KNa3Si8 (P6/mmm)
functional: r2SCAN
density: 2.05 g/cm³
energy above competing phases: 155 meV/atom
cohesive energy: 3.36 eV/atom
states at Fermi level: 0.40 per eV per atom

lithium niobite (LiNbO2), neutral vacant O site (Vac_O), O-rich chemical potentials
functional: r2SCAN
formation energy: 6.0 eV

Ru3Ir(100) (Pmmn, #59), film thickness 8.5 Å
functional: r2SCAN
mean distance to the nearest neighbour: 2.597 Å
distance between the film's outermost nuclei: 6.333 Å
shortest distance between two atoms: 2.592 Å

RbCrUO6 (P21/c, #14)
functional: r2SCAN+U
mean Bader charge (Rb): 0.91 e
mean Bader charge (Cr): 2.12 e
mean Bader charge (U): 3.08 e
mean Bader charge (O): -1.02 e

Li4Fe4GeAs3 (P4mm), (001) surface
functional: r2SCAN
surface energy: 0.4 J/m2

T′-Pr2CuO4 (I4/mmm, #139)
functional: r2SCAN+U
largest spin moment within a sphere without 4f moments: 0.56 μB

Th(BH4)3 (Fm-3c, #226)
functional: r2SCAN
site moments (Th): 0.24 μB

LuCrB4 (Cmmm)
functional: PBEsol
formation energy: -0.7 eV/atom